DFT results

tetragonal CaInAs in P4/nmm by r2SCAN+rVV10 => cell volume 160.8 Å³, number of formula units Z 2, volume per atom 26.80 Å³
hexagonal In6SbBi in P-6m2 by PET-MAD-S 1.6 (machine-learned potential) => cell volume (Z = 1) 242.5 Å³, volume per atom 30.31 Å³
Heusler ScPt2Al by DFT (PBEsol) => cell volume 252.3 Å³, number of formula units Z 4
CsSrAlI6 in P312 by PET-OMAD-S (machine-learned potential) => cell volume 437.7 Å³, number of formula units Z 1
tetragonal Cu2InSnSe4 in I-42m by r2SCAN+rVV10 => cell volume (Z = 2) 401.8 Å³
Sc3SeS3 in I4132 by r2SCAN+rVV10 => cell volume 1169 Å³, number of formula units Z 8, volume per atom 20.88 Å³
wurtzite ZnSe in P63mc by SevenNet-0 (machine-learned potential) => cell volume (Z = 2) 94.80 Å³
tetragonal Sc4In2C in I4/mmm by r2SCAN+rVV10 => cell volume (Z = 2) 297.5 Å³, volume per atom 21.25 Å³
monoclinic MnTiSe4 in P2/m by optB88-vdW => cell volume 129.4 Å³, number of formula units Z 1
orthorhombic ordered In0.75Ga0.25As0.5Sb0.125P0.375 in Fmm2 by DFT (PBEsol) => cell volume 1689 Å³, number of atoms in the cell 64
hexagonal Hf4GaPb2N2 in P63/mmc by r2SCAN meta-GGA => cell volume 337.7 Å³, number of formula units Z 2
tetragonal La2Co2PbSi in P4mm by r2SCAN meta-GGA => cell volume (6 atoms) 138.6 Å³
TiSi in P4/nmm by r2SCAN meta-GGA => cell volume 60.15 Å³, number of formula units Z 2, volume per atom 15.04 Å³
monoclinic AgRuTaO5 in P21/c by r2SCAN meta-GGA => cell volume 762.9 Å³, number of formula units Z 8, volume per atom 11.92 Å³
tetragonal Mg3SnS4 in P4/mmm by HSE06 hybrid DFT => cell volume 156.9 Å³, number of atoms in the cell 8
B2 CaCd in Pm-3m by DFT (PBEsol) => cell volume 53.56 Å³, number of atoms in the cell 2
antifluorite Mg2Sn in Fm-3m by DFT (PBE) => cell volume 318.0 Å³, number of formula units Z 4
trigonal Rb3TlBe2F8 in P-3m1 by r2SCAN0 => cell volume (14 atoms) 247.4 Å³
cubic Zr3Ga in Pm-3n by SG4 => cell volume (8 atoms) 161.3 Å³
tetragonal BaAgPO4 in I-4 by SevenNet-0 (machine-learned potential) => cell volume (Z = 2) 278.1 Å³
trigonal CdZnO2 in P3m1 by vdW-DF-cx => cell volume 166.7 Å³, number of formula units Z 3
monoclinic Nb2AsP in Cm by r2SCAN meta-GGA => cell volume 267.8 Å³, number of formula units Z 4
Hf3NiN in Cmcm by PET-OMAD-S (machine-learned potential) => cell volume (Z = 4) 304.5 Å³
tetragonal Cs2WOBr5 in I4mm by DFT (PBEsol) => cell volume 580.0 Å³, number of formula units Z 2